First-principles data

According to r2SCAN+rVV10, AgHgGaBr4 in I-4 has a hole mass (in the ab plane) of 1.0 m_e and a hole mass (along c) of 0.36 m_e. According to r2SCAN meta-GGA, In6Sb3Te2Se in C2/m (on the lattice of Y6Sb3Te2Se) has a mean distance to the nearest neighbour of 3.005 Å and a mean distance from the In site to its 6 nearest neighbours of 3.062 Å. At the r2SCAN meta-GGA level, LiMgV4N6 in P6322 shows a largest atomic moment of 0.30 μB, a magnetisation of 0.00 T, a size of the spin polarisation at Fermi level of 0.00 % and a lead of parallel spins over the best other order of -6 meV per magnetic atom. According to r2SCAN meta-GGA, LaMgAu4Al2 in R-3m has an absorption of a small sphere in water (400 to 700 nm) of 19 μm²/μm³ and an absorption of a small sphere in water (700 to 1350 nm) of 3.4 μm²/μm³. According to r2SCAN meta-GGA, NdSmGa2O6 in P21/m has an energy of formation of -2.9 eV per atom. At the r2SCAN+rVV10 level, Pm-3m SrTl(110) deposited on Pm-3n V3Ge(110) shows a work of separation of 2.08 J/m², a shortest distance across of 2.74 Å and a contact potential of -0.60 eV. At the DFT-LDA level, YPdZnGa2 in I-4m2 shows an energy of formation of -0.7 eV per atom. At the AM05 level, a neutral C interstitial in Sn2Ge3C in Cm (30-atom cell, from the pure elements) (remark: doubtful: it includes the strain energy of another functional's geometry) shows a defect formation energy of 1.4 eV. At the r2SCAN+rVV10 level, AgMg2GaTe4 in I-42m (at 300 K) shows a cubic forces at classical thermal displacements percent of harmonic of 22, a four phonon percent of heat carrying phonons scattering of 23 and a tunnelling percent of conductivity of 3. At the r2SCAN+U level, NaNiCo3O8 in C2/m shows a volume of 12 Å³ per atom. At the r2SCAN meta-GGA level, SrO3 in Aea2 (at 10 GPa) shows a volume of 13 Å³ per atom. At the r2SCAN meta-GGA level, K2MgCr2O8·2H2O in P-1 shows a mean Bader basin volume (K) of 18.7 Å³, a mean Bader basin volume (Mg) of 4.7 Å³, a mean Bader basin volume (Cr) of 7.3 Å³, a mean Bader basin volume (O) of 16.9 Å³ and a mean Bader basin volume (H) of 1.7 Å³. According to r2SCAN meta-GGA, Sc6As2PTe3 in C2/m has a volume of 23 Å³ per atom. According to r2SCAN+rVV10, KI2 in C2/m has a mean Bader basin volume (K) of 22.4 Å³ and a mean Bader basin volume (I) of 53.0 Å³. At the r2SCAN meta-GGA level, Fe2CuGe2 in Pmma shows an absorption of a small sphere in water (400 to 700 nm) of 11 μm²/μm³ and an absorption of a small sphere in water (700 to 1350 nm) of 4.2 μm²/μm³. At the r2SCAN meta-GGA level, Pd4Cu3Au2 in C2/m shows an absorption of a small sphere in water (400 to 700 nm) of 20 μm²/μm³ and an absorption of a small sphere in water (700 to 1350 nm) of 4.4 μm²/μm³.